Task: estimate the r2SCAN+rVV10 result for K6NbAs4 in P6_3mc.
Answer: formation energy from the elements -0.62 eV/atom

Task: estimate the TPSS result for Mg2PtAl in P6_3/mmc.
Answer: formation energy from the elements -0.65 eV/atom

Q: What does SevenNet-0 (machine-learned potential) give for Ca2CdSbBr3 in P4/mmm?
A: The formation energy from the elements is -1.41 eV/atom.

Task: estimate the DFT (LDA) result for MgCd3O4 in Cmmm (ordered, space group Imma) (remark: doubtful: it includes the strain energy of another functional's geometry).
Answer: formation energy from the elements -1.68 eV/atom

Q: What does r2SCAN+rVV10 give for SrPa2S6 in P-31m?
A: The formation energy from the elements is -1.92 eV/atom.

Q: What does PET-OMat-S (machine-learned potential) give for NaLiAg2Sr2S4 in Cm?
A: The formation energy from the elements is -1.24 eV/atom.

Task: estimate the DFT (LDA) result for Ca2C3 in C2/m (remark: doubtful: it includes the strain energy of another functional's geometry).
Answer: formation energy from the elements -0.17 eV/atom

Task: estimate the DFT-PBEsol result for Li2TlAsSe4 in I-42m.
Answer: formation energy from the elements -0.55 eV/atom

Task: estimate the DFT-PBEsol result for URhP2 in P4/nmm.
Answer: formation energy from the elements -0.85 eV/atom

Q: What does DFT (r2SCAN) give for Ti5SiSb2 in Cmcm?
A: The formation energy from the elements is -0.63 eV/atom.

Q: What does SevenNet-0 (machine-learned potential) give for Pt4Ni3Sn in I4/mmm?
A: The formation energy from the elements is -0.17 eV/atom.

Q: What does r2SCANh give for Ba3BiN in P6_3/mmc?
A: The formation energy from the elements is -1.06 eV/atom.

Task: estimate the MACE-MPA-0 (machine-learned potential) result for Sc6HfZrO2 in Cm.
Answer: formation energy from the elements -1.23 eV/atom

Task: estimate the DFT (r2SCAN) result for LTON (LaTiO2N) in P2_1.
Answer: formation energy from the elements -2.99 eV/atom

Q: What does r2SCANh give for LuAu2ScSe4 in P2_1/c?
A: The formation energy from the elements is -1.27 eV/atom.

Q: What does DFT (r2SCAN) give for Pd4Zn3 in R-3?
A: The formation energy from the elements is -0.54 eV/atom.